Calculated properties

Formula & Space group & Case & Functional & Remark & Surface energy [J/m2] \\
\hline
hexagonal Ca10Pb3Bi3(30-34) surface & P-62m & - & r²SCAN+rVV10 & - & 0.77 \\
triclinic Cs2GeO2(111) surface & P-1 & - & r²SCAN+rVV10 & - & 0.35 \\
Co2Pd3Ni2 & R3m & (11-20) surface, 5.2 Å film & SevenNet-l3i5 (machine-learned potential) & - & 1.56 \\
TaGeSi & P3212 & (11-20) surface & r2SCAN meta-GGA & - & 1.91 \\
monoclinic Cd2Sn2SbAs3(100) surface & C2 & outermost layer half a layer of As, subsurface CdSn & r²SCAN+rVV10 & - & 0.72 \\
tetragonal PdNiP(100) surface & P4/nmm & 10.7 Å thick layer & DFT (PBEsol) & - & 1.03 \\
tetragonal Ca4LaPd3(103) surface & I4/mcm & - & r2SCAN meta-GGA & - & 0.70 \\
monoclinic AgBi2Se3Cl(010) surface & P2_1/m & 6.1 Å thick layer & r2SCAN meta-GGA & doubtful: it includes the strain energy of another functional's geometry & 0.44 \\
tetragonal MgB2S4(101) surface & I4/m & 12.3 Å thick layer & PBEsol+D3 & doubtful: it includes the strain energy of another functional's geometry & 0.61 \\
hexagonal ordered NiSb0.5As0.5(10-10) surface & P-6m2 & without spin polarization & r²SCAN+rVV10 & - & 1.13 \\
hexagonal Ca6RuPd2(10-10) surface & P-62m & - & r2SCAN meta-GGA & - & 0.59 \\
ThGeO4 & I41/a & (110) surface & r2SCAN meta-GGA & - & 1.25 \\
triclinic Gd(C6H4O3N)(SO4)·2H2O(001) surface & P-1 & - & r²SCAN+rVV10 & perhaps lowered by a distortion & 0.31 \\
rhombohedral LuScPdB3C3Bi(01-15) surface & R3 & - & r2SCAN meta-GGA & - & 1.46 \\
tetragonal Ti2MoAu(103) surface & P4/mmm & - & r2SCAN meta-GGA & - & 2.17 \\
orthorhombic TlMnCl3(110) surface & Pnma & - & r2SCAN meta-GGA & - & 0.29 \\